| compound | space group | theory | result |
|---|---|---|---|
| Li2CdSiO4 | Pmn21, orthorhombic | r²SCAN | hydrostatic piezoelectric coefficient dh 0.7 pC/N; minimum principal strain per unit electric field along the polar axis -5.3 pC/N; largest shear component of the piezoelectric tensor dij 13.4 pC/N; highest piezoelectric coupling k² for thickness-shear vibration 12.6 % |
| Hg(OH)F (mercury(II) hydroxide fluoride) | Pmn21, orthorhombic | r2SCAN+rVV10 | hydrostatic piezoelectric coefficient dh 2.9 pC/N; minimum principal strain per unit electric field along the polar axis -6.1 pC/N; largest shear component of the piezoelectric tensor dij 14.2 pC/N; highest piezoelectric coupling k² for thickness-shear vibration 2.0 % |
| NaSbF6 (sodium hexafluoroantimonate) | P312, trigonal | r²SCAN | hydrostatic piezoelectric coefficient dh 0.0 pC/N; largest shear component of the piezoelectric tensor dij 15.8 pC/N; highest piezoelectric coupling k² for thickness-shear vibration 4.3 % |